We ran BEEF-vdW on AcNi₂As₂ [I4/mmm] and found that its magnetic moment is 0.00 μB/formula unit.
When Sc₆PdSn₂ [P-62m] is calculated with r2SCAN, the magnetic moment is 3.99 μB/formula unit.
When TaBO₄ [I4₁/a] is calculated with r2SCAN, the magnetic moment is 0.00 μB/formula unit.
When Mn₂Co₄Pd [R3m] is calculated with PBEsol (remark: another spin order may be lower), the magnetic moment is 6.71 μB/formula unit.
When Sc4SnS2 [Cmcm] is calculated with r2SCAN, the magnetic moment is 0.00 μB/formula unit.
When SrLaSc₃RuSn₂ [Pnma] is calculated with r2SCAN, the magnetic moment is 0.00 μB/formula unit.
When LuTaON₂ [Pnma] is calculated with r2SCAN, the magnetic moment is 0.00 μB/formula unit.
We ran LDA on NdN [P63mc] (remark: 4f moments left out) and found that its magnetic moment is 0.00 μB/formula unit.